Computed values

cubic BaFeO3 / r2SCAN / density of states within about 0.2 eV of the Fermi level: 0.120 states/eV per atom / largest spin moment on one atom: 3.402 μB
Nb5Au (C2/m) / PBEsol / density of states within about 0.2 eV of the Fermi level: 0.937 states/eV per atom
Pt2S2Te4Zr (No. 156), ε_biax = +2.25% in the (0001) plane / LDA / density of states within about 0.2 eV of the Fermi level: 0.427 states/eV per atom / energy relative to the unstrained cell: 10.71 meV/atom / mean in-plane stress, positive in tension: 3.382 GPa
epsilon′-FeH, (11-20) surface, 3.9 Å slab / HISS (remark: doubtful: the cells may be in different spin or electronic states, so their differences needn't come from the stated change) / density of states within about 0.2 eV of the Fermi level: 0.059 states/eV per atom / spin polarisation near the Fermi level: 10.93 % / largest spin moment on one atom: 2.940 μB
AgCu2Ni (No. 10), ε_biax = +2% in the (100) plane / LDA / density of states within about 0.2 eV of the Fermi level: 0.495 states/eV per atom / mean Fermi velocity: 5.236 10⁵ m/s / energy relative to the unstrained cell: 9.325 meV/atom / mean in-plane stress, positive in tension: 5.830 GPa
LiO3Ru (No. 47) / PBEsol / density of states within about 0.2 eV of the Fermi level: 0.681 states/eV per atom
Pd3S (No. 63), ε_biax = +2% in the (010) plane / HSE06 / density of states within about 0.2 eV of the Fermi level: 0.211 states/eV per atom
MoPbV2 (No. 40) / TASK / density of states within about 0.2 eV of the Fermi level: 0.430 states/eV per atom
ScSe (No. 194) / r2SCAN+rVV10 / density of states within about 0.2 eV of the Fermi level: 0.626 states/eV per atom / mean Fermi velocity: 3.402 10⁵ m/s / shear modulus (Hill average): 53.84 GPa / Young's modulus (Hill average): 134.6 GPa / elastic constant C11: 137.5 GPa / elastic constant C12: 44.19 GPa
Sr3BiS4 (I4/mmm) / MS0 / density of states within about 0.2 eV of the Fermi level: 0.121 states/eV per atom
Ga3Nb4 (No. 191) / SG4 / density of states within about 0.2 eV of the Fermi level: 0.840 states/eV per atom
Cr4TaTi (No. 216) / r2SCAN / density of states within about 0.2 eV of the Fermi level: 0.559 states/eV per atom
HgLaYZn (No. 216) / MS2 / density of states within about 0.2 eV of the Fermi level: 1.252 states/eV per atom / mean Fermi velocity: 2.394 10⁵ m/s
MgPd4ScSn2 (No. 166), (11-20) surface, 4.6 Å slab / r2SCAN+SOC / density of states within about 0.2 eV of the Fermi level: 0.534 states/eV per atom
Hf2SnS4TeSe (Cm), +3.38% shear strain between [100] and [010] / rVV10 / density of states within about 0.2 eV of the Fermi level: 0.244 states/eV per atom / energy relative to the unstrained cell: 0.907 meV/atom / shear stress: 0.330 GPa
zincblende MnTe / LDA / density of states within about 0.2 eV of the Fermi level: 0.727 states/eV per atom / mean Fermi velocity: 1.661 10⁵ m/s / spin polarisation near the Fermi level: -62.70 % / largest spin moment on one atom: 4.378 μB; vs expt.: MnTe (NiAs type, P63/mmc): ordered moment = 5 μB (for Mn)
AlLiMoOs (No. 216) / PBEsol / density of states within about 0.2 eV of the Fermi level: 0.130 states/eV per atom
La3O (No. 182), at the lattice parameters of Y3O / PBEsol / density of states within about 0.2 eV of the Fermi level: 1.131 states/eV per atom
RuIr2Si2 (P-3m1), (10-11) surface, 11.4 Å film / OFR2 / density of states within about 0.2 eV of the Fermi level: 0.602 states/eV per atom
CoTa8 (No. 139) / r2SCAN-L / density of states within about 0.2 eV of the Fermi level: 0.918 states/eV per atom
Pt2ScZn3 (No. 191) / HISS / density of states within about 0.2 eV of the Fermi level: 0.480 states/eV per atom / shear modulus (Hill average): 50.59 GPa / Young's modulus (Hill average): 135.9 GPa / elastic constant C11: 202.1 GPa / elastic constant C12: 117.7 GPa / elastic constant C13: 92.53 GPa
SiTi5 (No. 155), external pressure of 7.5 GPa / r2SCAN / density of states within about 0.2 eV of the Fermi level: 0.770 states/eV per atom
Ta2TiW8 (No. 12), (001) surface, 13.7 Å slab / r2SCAN / density of states within about 0.2 eV of the Fermi level: 0.704 states/eV per atom
In2AlAs2Sb (P-3m1), -1% biaxial strain in the (0001) plane / r2SCAN / density of states within about 0.2 eV of the Fermi level: 0.399 states/eV per atom / energy relative to the unstrained cell: 1.635 meV/atom / mean in-plane stress, positive in tension: -1.149 GPa
Bi4Rh (No. 125), (110) surface, 13.3 Å slab / r2SCAN+SOC (remark: doubtful) / density of states within about 0.2 eV of the Fermi level: 0.518 states/eV per atom
AuPdTi6 (No. 200) / r2SCAN / density of states within about 0.2 eV of the Fermi level: 1.128 states/eV per atom / shear modulus (Hill average): 57.04 GPa / Young's modulus (Hill average): 151.7 GPa / elastic constant C11: 245.4 GPa / elastic constant C12: 99.41 GPa / elastic constant C44: 48.32 GPa
MoPt2-type Pt2V / HSE06 / density of states within about 0.2 eV of the Fermi level: 0.483 states/eV per atom / mean Fermi velocity: 6.627 10⁵ m/s
InPdTi6 (No. 200), external pressure of 1.5 GPa / AM05 / density of states within about 0.2 eV of the Fermi level: 1.284 states/eV per atom
C4Nb2SiTi (No. 156), [1-100]–[0001] shear strain: +4.5% / LAK / density of states within about 0.2 eV of the Fermi level: 0.412 states/eV per atom
CoSi (No. 62) / LDA / density of states within about 0.2 eV of the Fermi level: 0.562 states/eV per atom
CoHfInTi (No. 99) / SOGGA / density of states within about 0.2 eV of the Fermi level: 1.232 states/eV per atom / mean Fermi velocity: 1.932 10⁵ m/s / spin polarisation near the Fermi level: -7.61 % / largest spin moment on one atom: 0.494 μB
Zr2B (R3m) / SCAN / density of states within about 0.2 eV of the Fermi level: 0.675 states/eV per atom